DFT results

Formula & Space group & System & Theory & Remark & Surface energy per unit area [J/m²] \\
\hline
Li$_2$CuSn (221) & F$\bar{4}$3m, cubic & - & DFT-r2SCAN & - & 0.81 \\
cubic Laves phase YRh$_2$ (100) & - & top layer a half-occupied layer of Y, then 2 Rh & DFT-r2SCAN & - & 1.88 \\
LaNi$_4$In$_6$ (001) & I$\bar{4}$2m, tetragonal & 14.2-Å-thick slab & DFT-r2SCAN & - & 1.34 \\
In$_2$AlAs$_3$ (100) & C2, monoclinic & 18.9-Å-thick slab & HSE12 & doubtful: it includes the strain energy of another functional's geometry & 0.67 \\
Sn$_4$BiTe$_5$ (110) & I4/m, tetragonal & 21.1-Å-thick slab & r2SCAN+SOC & doubtful: it includes the strain energy of another functional's geometry & 0.24 \\
Mg$_2$ScAsSe$_2$ (01$\bar{1}$1) & P3m1, trigonal & - & r2SCAN+rVV10 & - & 0.85 \\
Mg4CdS5 & P3m1 & (11-20) surface, ending in Mg4CdS5 over Mg4CdS5 & DFT-r2SCAN & - & 0.59 \\
Cu3TaSe2S2 & Cmm2 & (100) surface & DFT-r2SCAN & - & 0.61 \\
ScNbMn$_4$ (10$\bar{1}$4) & R3m, rhombohedral & - & r2SCAN+rVV10 & - & 2.23 \\
Sr2YSbO6 & P21/c & (10-1) surface & DFT-r2SCAN & - & 1.36 \\
CoPTe & P21/c & (010) surface, 8.7 Å film & mBEEF & doubtful: it includes the strain energy of another functional's geometry & 1.03 \\
vanadium(III) fluoride (001) & Pnma, orthorhombic & 7.8-Å-thick slab & r2SCAN+rVV10 & - & 0.98 \\